DFT results

r²SCAN+rVV10 gives In(IO3)3 (R-3) an rms displacement of In along c at 298 K of 0.098 angstrom, an In RMS displacement ⊥ c at 298 K of 0.099 angstrom, an rms displacement of I along c at 298 K of 0.124 angstrom, an I RMS displacement ⊥ c at 298 K of 0.101 angstrom, an rms displacement of O along c at 298 K of 0.129 angstrom and an O RMS displacement ⊥ c at 298 K of 0.132 angstrom.

r²SCAN gives MgCu$_2$F$_6$ (Pnnm, #58) an rms vibrational amplitude of Cu in the a direction at 298 K of 0.101 angstrom, a √⟨u_b²⟩ of Cu at 298 K of 0.093 angstrom, an rms displacement of Cu along c at 298 K of 0.078 angstrom, an rms vibrational amplitude of Mg in the a direction at 298 K of 0.106 angstrom, a √⟨u_b²⟩ of Mg at 298 K of 0.088 angstrom and an rms displacement of Mg along c at 298 K of 0.083 angstrom.

r²SCAN predicts that SnCdCu$_2$SeS$_3$ (Cm, #8) has an rms vibrational amplitude of Sn in the a direction at 298 K of 0.100 angstrom, a √⟨u_b²⟩ of Sn at 298 K of 0.097 angstrom, an rms displacement of Sn along c at 298 K of 0.098 angstrom, an rms vibrational amplitude of Se in the a direction at 298 K of 0.104 angstrom, a √⟨u_b²⟩ of Se at 298 K of 0.109 angstrom and an rms displacement of Se along c at 298 K of 0.109 angstrom.

r²SCAN predicts that BaGeOF$_4$ (Pbcm, #57) has an rms vibrational amplitude of O in the a direction at 298 K of 0.094 angstrom, a √⟨u_b²⟩ of O at 298 K of 0.097 angstrom, an rms displacement of O along c at 298 K of 0.084 angstrom, an rms vibrational amplitude of F in the a direction at 298 K of 0.119 angstrom, a √⟨u_b²⟩ of F at 298 K of 0.105 angstrom and an rms displacement of F along c at 298 K of 0.116 angstrom.

r²SCAN+rVV10 predicts that TaMn$_2$S$_6$ (C2/m, #12) has an rms vibrational amplitude of S in the a direction at 298 K of 0.108 angstrom, a √⟨u_b²⟩ of S at 298 K of 0.098 angstrom and an rms displacement of S along c at 298 K of 0.125 angstrom.

r²SCAN predicts that β-V$_2$Mg$_2$O$_7$ has an rms vibrational amplitude of Mg in the a direction at 298 K of 0.088 angstrom, a √⟨u_b²⟩ of Mg at 298 K of 0.082 angstrom, an rms displacement of Mg along c at 298 K of 0.084 angstrom, an rms vibrational amplitude of V in the a direction at 298 K of 0.072 angstrom, a √⟨u_b²⟩ of V at 298 K of 0.083 angstrom and an rms displacement of V along c at 298 K of 0.076 angstrom.

r²SCAN+U predicts that Mo$_2$MgO$_5$ (Cmcm, #63) has an rms vibrational amplitude of Mg in the a direction at 298 K of 0.080 angstrom, a √⟨u_b²⟩ of Mg at 298 K of 0.076 angstrom, an rms displacement of Mg along c at 298 K of 0.076 angstrom, an rms vibrational amplitude of Mo in the a direction at 298 K of 0.058 angstrom, a √⟨u_b²⟩ of Mo at 298 K of 0.059 angstrom and an rms displacement of Mo along c at 298 K of 0.062 angstrom.

r²SCAN gives hexagonal Mn$_3$Ge an rms displacement of Mn along c at 298 K of 0.078 angstrom, a Mn RMS displacement ⊥ c at 298 K of 0.083 angstrom, an rms displacement of Ge along c at 298 K of 0.074 angstrom and a Ge RMS displacement ⊥ c at 298 K of 0.076 angstrom.

r²SCAN+U gives MoSr$_4$O$_6$ (C2/c, #15) an rms vibrational amplitude of Sr in the a direction at 298 K of 0.081 angstrom, a √⟨u_b²⟩ of Sr at 298 K of 0.084 angstrom, an rms displacement of Sr along c at 298 K of 0.082 angstrom, an rms vibrational amplitude of Mo in the a direction at 298 K of 0.060 angstrom, a √⟨u_b²⟩ of Mo at 298 K of 0.065 angstrom and an rms displacement of Mo along c at 298 K of 0.060 angstrom.

r²SCAN gives Mg2NbN3 (C2/c) an rms vibrational amplitude of N in the a direction at 298 K of 0.065 angstrom, a √⟨u_b²⟩ of N at 298 K of 0.071 angstrom and an rms displacement of N along c at 298 K of 0.066 angstrom.

r²SCAN gives Gd$_2$GeO$_5$ (C2/c, #15) an rms vibrational amplitude of O in the a direction at 298 K of 0.099 angstrom, a √⟨u_b²⟩ of O at 298 K of 0.100 angstrom and an rms displacement of O along c at 298 K of 0.103 angstrom.

r²SCAN predicts that In2SiO5 (Pnnm) has an rms vibrational amplitude of O in the a direction at 298 K of 0.091 angstrom, a √⟨u_b²⟩ of O at 298 K of 0.083 angstrom and an rms displacement of O along c at 298 K of 0.090 angstrom.